{"formula": "orthorhombic ordered RbIn₀.₅Al₀.₅H₂", "sg": "Pmma", "xc": "DFT (r2SCAN)", "formation energy [eV per atom]": -0.24}